Compound & Symmetry & Case & Method & Thermopower at 300 K for electron doping of 10²⁰ cm⁻³ in the DOS scattering model [μV/K] & Seebeck coefficient at 300 K and a hole concentration of 10²⁰ cm⁻³ (scattering rate proportional to the DOS) [μV/K] \\
\hline
SrGa2As2 & No. 194 & temperature: 300, doping: 20 & scattering in proportion to the density of states in r²SCAN with spin-orbit coupling & 93 & 10 \\